Ca5FeSi6O18 (space group P-1) by r2SCAN+U => isochoric molar heat capacity at 50 K 63 J/(mol K), isochoric molar heat capacity at 100 K 201 J/(mol K), isochoric molar heat capacity at 200 K 396 J/(mol K), isochoric molar heat capacity at 298 K 510 J/(mol K), isochoric molar heat capacity at 600 K 660 J/(mol K), isochoric molar heat capacity at 1000 K 711 J/(mol K)
CaO2 (space group C2/c) by DFT (r2SCAN) => isochoric molar heat capacity at 50 K 5.1 J/(mol K), isochoric molar heat capacity at 100 K 23.7 J/(mol K), isochoric molar heat capacity at 200 K 48.9 J/(mol K), isochoric molar heat capacity at 298 K 59.4 J/(mol K), isochoric molar heat capacity at 600 K 69.9 J/(mol K), isochoric molar heat capacity at 1000 K 72.9 J/(mol K)
Mn2V3O8 (space group C2/m) by r2SCAN+U => isochoric molar heat capacity at 50 K 27 J/(mol K), isochoric molar heat capacity at 100 K 91 J/(mol K), isochoric molar heat capacity at 200 K 191 J/(mol K), isochoric molar heat capacity at 298 K 246 J/(mol K), isochoric molar heat capacity at 600 K 300 J/(mol K), isochoric molar heat capacity at 1000 K 315 J/(mol K)
Ta5Ni4P4 (space group I4/m) by DFT (r2SCAN) => isochoric molar heat capacity at 50 K 60 J/(mol K), isochoric molar heat capacity at 100 K 160 J/(mol K), isochoric molar heat capacity at 200 K 255 J/(mol K), isochoric molar heat capacity at 298 K 287 J/(mol K), isochoric molar heat capacity at 600 K 315 J/(mol K), isochoric molar heat capacity at 1000 K 321 J/(mol K)